Calculated properties

| formula | functional | remark | log10 of the doping limit per cm³ |
|---|---|---|---|
| crystal of GaAs grown at anion share 0.7 and a temperature of 900 °C, with zinc doping of 10^18.5 per cm³ | Our DFT code (r2SCAN) | in holes, at the solubility limit | 20.75 |
| GaSb, doped with 10^20.25 cm⁻³ Zn, grown at 700 °C with anion share 1 | HSE (33% exact exchange) defect energies in mass action | in holes, at the solubility limit | 20.47 |
| SnS, doped with 10^19.85 cm⁻³ Na, grown at 450 °C with anion share 0.7 | Our DFT code (r2SCAN) | in holes, at the solubility limit | 20.41 |
| GaP–35% GaAs solid solution with 10^18.95 cm⁻³ Be doping, grown at 1000 °C (anion share 0.45) | HSE (33% exact exchange) defect energies in mass action | in holes, at the solubility limit | 19.69 |
| Ge with 50% Si, doped with 10^19.9 cm⁻³ Ga, grown at 900 °C | VASP (PBEsol) | in holes, at the solubility limit | 20.68 |
| GaSb–46% GaAs solid solution with 10^19.62 cm⁻³ Be doping, grown at 700 °C (anion share 0.7) | Our DFT code (r2SCAN) | in holes, at the solubility limit | 20.51 |
| cubic (3C) SiC with aluminum doping of 10^19 cm⁻³, annealed at 1200 °C after growth at 1800 °C, an anion share of 0.5 and a hydrogen pressure of 10^−1 bar | Our DFT code (r2SCAN) | hydrogen from H2 or its compound with the anion, whichever gives it the lower chemical potential; in holes, at the solubility limit | 20.25 |
| lithium-doped SnO with a dopant concentration of 10^20.1 cm⁻³, annealed at 275 °C after growth at 400 °C, an anion share of 1 and a hydrogen partial pressure of 10^−2.5 bar | VASP (PBEsol with hybrid band edges) | hydrogen from H2 or its compound with the anion, whichever gives it the lower chemical potential; in holes, at the solubility limit | 18.41 |
| solid solution of 14 mol% AlSb in GaSb, Zn-doped at a level of 10^19.8 cm⁻³, grown under hydrogen (10^−1 bar, 700 °C, anion share 0.9) and thermally annealed at 400 °C | HSE (33% exact exchange) defect energies in mass action | in holes, at the solubility limit | 20.47 |
| crystal of GaAs grown at anion share 0.5 and a temperature of 600 °C, with beryllium doping of 10^18.3 per cm³ | Our DFT code (r2SCAN) | in holes, at the solubility limit | 20.37 |
| crystal of SnSe grown at anion share 1 and a temperature of 450 °C, with thallium doping of 10^17.5 per cm³ | Our DFT code (r2SCAN) | in holes, at the solubility limit | 20.59 |
| SnSe with 35% SnS, doped with 10^18.2 cm⁻³ Na, grown at 700 °C with anion share 1 | Our DFT code (r2SCAN) | in holes, at the solubility limit | 20.70 |
| ZnTe, doped with 10^18.2 cm⁻³ As, grown at 720 °C with anion share 0.2 | VASP (PBEsol with hybrid band edges) | in holes, at the solubility limit | 18.94 |
| magnesium-doped CuAlO2 containing 50 mol% CuGaO2, with a dopant concentration of 10^20.14 cm⁻³, after growth in 10^−2 bar of hydrogen at 900 °C, copper share 1 and anion share 0.7 followed by annealing at 600 °C | Our DFT code (r2SCAN) | hydrogen from H2 or its compound with the anion, whichever gives it the lower chemical potential; in holes, at the solubility limit | 20.99 |
| sample of BP with 10^19 Be and 10^15.37 N dopant atoms per cubic centimeter that was grown at 1100 °C (anion share 0.5, hydrogen pressure 10^−1 bar) before annealing at 600 °C | VASP (PBEsol with hybrid band edges) | in holes, at the solubility limit | 17.28 |
| crystal of ZnTe grown at anion share 0.1 and a temperature of 700 °C, with phosphorus doping of 10^17 per cm³ | VASP (PBEsol) | in holes, at the solubility limit | 20.05 |
| CuAlO2, doped with 10^17.6 cm⁻³ Mg, grown at 1100 °C with anion share 0.6 and copper share 0 and 10^−0.5 bar of hydrogen, annealed at 550 °C | VASP (PBEsol) | hydrogen from H2 or its compound with the anion, whichever gives it the lower chemical potential; in holes, at the solubility limit | 20.67 |